{"formula": "Sc2PdAgGa4", "sg": "Amm2", "xc": "r2SCAN", "Ga 4s orbital occupancy per atom": 1.1, "DOS-weighted average of E − E_F over occupied Ga 4s states [eV]": -7.03, "Ga 4p orbital occupancy per atom": 2.4, "DOS-weighted average of E − E_F over occupied Ga 4p states [eV]": -3.31}
{"formula": "Ag₈SF₆", "sg": "R3̄, No. 148", "xc": "r2SCAN", "second-order elastic constant C11 [GPa]": 81.6, "second-order elastic constant C12 [GPa]": 70.2, "second-order elastic constant C13 [GPa]": 67.2, "second-order elastic constant C33 [GPa]": 80.1, "second-order elastic constant C44 [GPa]": 6.0, "second-order elastic constant C14 [GPa]": -1.2}
{"formula": "yttrium silver indium germanide (Y₃AgIn₃Ge₂)", "sg": "P31m, No. 157", "xc": "OFR2", "average DOS within approximately ±0.4 eV of the Fermi level [states/eV per atom]": 0.457}
{"formula": "Rb2PaU2Se6", "sg": "C2/m", "xc": "r2SCAN+rVV10", "electron mass parallel to the b-axis [mₑ]": 0.67, "electron effective mass along a direction 7° from [100] [mₑ]": 0.75, "electron effective mass at 7° from the normal to the ab plane [mₑ]": 1.4}
{"formula": "monoclinic Pt₃Si", "xc": "r2SCAN", "superconducting transition temperature for μ* = 0.10 [K]": 0.00, "superconducting transition temperature for μ* = 0.16 [K]": 0.00}
{"formula": "copper indium telluride (CuInTe₂)", "sg": "Pmn2₁, No. 31", "case": "at 300 K", "xc": "r2SCAN+rVV10", "phonon thermal conductivity (κ_ph) [W/m·K]": 5.3, "κ_lat without phonon-isotope scattering [W/m·K]": 5.3, "phonon thermal conductivity κ_ph in grains of size 100 nm [W/m·K]": 2.7, "phonon thermal diffusivity [mm²/s]": 3.9, "volumetric specific heat at constant volume [MJ/(m³ K)]": 1.34, "mode-heat-capacity-weighted average anharmonic linewidth as a percentage of frequency": 2.0, "experiment": "CuInTe2 (chalcopyrite, I-42d): thermal conductivity = 4.9 W/(m K) (300 K)"}
{"formula": "intermetallic Co₃Pd", "sg": "P6₃/mmc, No. 194", "xc": "r2SCAN+SOC", "anisotropy constant K [MJ/m³]": -2.16, "magnetic anisotropy energy (MAE) [meV per magnetic atom]": -0.21, "μ₀M_spin [T]": 1.45}
{"formula": "HfAs₂O₇", "sg": "P2₁/c, No. 14", "xc": "r2SCAN", "electron effective mass m* [mₑ]": 0.59}
{"formula": "barium tungsten nitride (BaWN₃)", "sg": "C2/m, No. 12", "case": "hole-type charge carriers", "xc": "HSE06+SOC", "thermoelectric power at 900 K and a carrier density of 1e+18 cm⁻³ [uV/K]": 823, "thermoelectric power at 900 K and a carrier density of 1e+19 cm⁻³ [uV/K]": 624, "thermoelectric power at 900 K and a carrier density of 1e+20 cm⁻³ [uV/K]": 426, "thermoelectric power at 900 K and a carrier density of 1e+21 cm⁻³ [uV/K]": 228}
{"formula": "intermetallic Mg₅ZnGa₄", "sg": "P4/mmm, No. 123", "xc": "r2SCAN", "volumetric mass density [g/cm3]": 4.21}
{"formula": "rubidium praseodymium cadmium selenide (RbPrCdSe₃)", "sg": "Cmcm, No. 63", "xc": "r2SCAN+rVV10", "bulk modulus B_0 [GPa]": 25}
{"formula": "cubic NaBr(100)/defect chalcopyrite ZnIn₂Se₄(100) junction", "xc": "r2SCAN+rVV10 with HSE06 band edges", "valence band offset (NaBr relative to ZnIn₂Se₄) [eV]": -0.196, "conduction band offset (NaBr relative to ZnIn₂Se₄) [eV]": 3.33}
{"formula": "calcium molybdenum oxide (CaMo₂O₄)", "sg": "Fd3̄m, No. 227", "xc": "r2SCAN+U", "modulus of elasticity in shear [GPa]": 25, "Young modulus [GPa]": 72}
{"formula": "Ba(AsF6)F", "sg": "P-1", "case": "Y on Ba's site", "xc": "r2SCAN with HSE06 band edges", "(1+/1−) defect level above the top of the valence band [eV]": 3.96, "(1+/1−) defect level below the bottom of the conduction band [eV]": 2.43}
{"formula": "BaHfSe3", "sg": "P-1", "xc": "r2SCAN+rVV10", "theoretical lowest direct bandgap including spin-orbit interaction [eV]": 0.13}
{"formula": "Sc₈Pd₄AgHgIn₂", "sg": "P2/m, No. 10", "xc": "PBEsol", "volumetric mass density [g/cm3]": 7.165, "⟨d_NN⟩ [Å]": 2.869, "lattice constant a [Å]": 8.275, "lattice constant b [Å]": 4.751, "lattice constant c [Å]": 8.291, "conventional-cell β [deg]": 109.8}
{"formula": "copper titanium telluride (Cu₂TiTe₃)", "sg": "C2/m, No. 12", "case": "n-type carriers", "xc": "HSE06+SOC", "thermoelectric power at 300 K and a carrier density of 1e+18 cm⁻³ [uV/K]": -539, "thermoelectric power at 300 K and a carrier density of 1e+19 cm⁻³ [uV/K]": -349, "thermoelectric power at 300 K and a carrier density of 1e+20 cm⁻³ [uV/K]": -159, "thermoelectric power at 300 K and a carrier density of 1e+21 cm⁻³ [uV/K]": -23}
{"formula": "YB₂C₄", "sg": "P3₁21, No. 152", "xc": "r2SCAN", "net magnetic moment μ [μ_B/atom]": 0.00}
{"formula": "Li2CaSiO4", "sg": "I-42m", "case": "at 600 K", "xc": "r2SCAN", "a-axis lattice thermal conductivity of a single 100 nm grain [W/m·K]": 3.9, "b-axis κ_ph within one 100 nm crystallite [W/m·K]": 3.9, "lattice thermal conductivity along the c axis within a single 100 nm grain [W/m·K]": 2.6}
{"formula": "NbPd5Pt6", "sg": "Immm", "xc": "r2SCAN", "interband imaginary permittivity ε″ at 3 eV": 16, "interband imaginary permittivity ε″ at 5 eV": 5.4}
{"formula": "potassium barium plutonium oxide (K₃Ba₂PuO₆)", "sg": "C2/m, No. 12", "xc": "r2SCAN+U", "nearest-neighbour bond length d(Pu–O) [Å]": 2.17, "nearest-neighbour bond length d(Ba–O) [Å]": 2.68, "nearest-neighbour bond length d(K–O) [Å]": 2.71}
{"formula": "intermetallic YPd₆In", "sg": "P4/mmm, No. 123", "xc": "r2SCAN", "Y 4d orbital occupancy per atom": 2.0, "DOS-weighted average of E − E_F over occupied Y 4d states [eV]": -2.57, "Pd 4d orbital occupancy per atom": 9.3, "DOS-weighted average of E − E_F over occupied Pd 4d states [eV]": -2.44, "In 5s orbital occupancy per atom": 1.2, "DOS-weighted average of E − E_F over occupied In 5s states [eV]": -5.47}
{"formula": "SiGe₈C", "sg": "R3m, No. 160", "xc": "PET-OMAD-S (machine-learned potential)", "elastic constant C44 [GPa]": 38.95, "ν_H": 0.264, "hardness (Vickers, empirical estimate) [GPa]": 6.432, "polycrystalline longitudinal sound velocity [km/s]": 5.097, "transverse sound velocity v_t of the polycrystalline aggregate [km/s]": 2.888, "elastic Debye temperature θ_D [K]": 351.1}
{"formula": "intermetallic YRhZn", "sg": "Pnma, No. 62", "xc": "r2SCAN", "Y 4d orbital occupancy per atom": 2.1, "DOS-weighted average of E − E_F over occupied Y 4d states [eV]": -2.47, "Rh 4d orbital occupancy per atom": 8.7, "DOS-weighted average of E − E_F over occupied Rh 4d states [eV]": -2.37, "Zn 3d orbital occupancy per atom": 10, "DOS-weighted average of E − E_F over occupied Zn 3d states [eV]": -7.25}